First-principles data

Crystal & Symmetry & Method & Remark & Net magnetic moment [μB per formula unit] \\
\hline
FePtNi & P-6m2 & DFT (r2SCAN) & another spin order may be lower & 4.14 \\